Simulation summary

Formula & Space group & Case & Functional & Mean electron effective mass [electron masses] \\
\hline
KH$_{2}$SeI & Pmma & - & r²SCAN+rVV10 & 0.41 \\
Tl2CoF4 & C2/m & - & r²SCAN+U & 0.58 \\
Ca$_{2}$Gd$_{2}$NiMnO$_{8}$ & Cm & - & r²SCAN+U & 4.30 \\
TlVTeO$_{6}$ & P312 & - & DFT-r2SCAN & 1.20 \\
Rb$_{2}$HgGeSe$_{4}$ & I$\bar{4}$2m & - & DFT-PBEsol & 0.43 \\
C9H15GdO12 & Cc & - & r²SCAN+rVV10 & 3.70 \\
Ga$_{3}$SiCN$_{3}$ & Pm & - & r²SCAN+rVV10 & 0.26 \\
AuSb(PO$_{4}$)$_{2}$ & C2/m & - & DFT-r2SCAN & 0.67 \\
C6H4S4 & P21/c & at 4.5 GPa & r²SCAN+D3(BJ) & 0.99 \\
SrSnGeO$_{5}$ & C2/c & - & DFT-r2SCAN & 0.36 \\
NaAlNb(PO$_{4}$)$_{3}$ & R3c & - & DFT-r2SCAN & 5.40 \\
Lu$_{5}$Tc$_{2}$O$_{12}$ & C2/m & - & DFT-r2SCAN & 2.80 \\